Simulation summary

Bi₂PtPd [P-3m1] by r²SCAN → calculated band gap with spin-orbit coupling 0.00 eV
Pt₃Co₃Fe₂ [Pmmm] by r²SCAN → calculated band gap with spin-orbit coupling 0.00 eV
Nb₂TaGe [I-4] by r²SCAN → calculated band gap with spin-orbit coupling 0.00 eV
TiHf₃Ba₄O₁₂ [Amm2] by HSE06 → calculated band gap with spin-orbit coupling 4.50 eV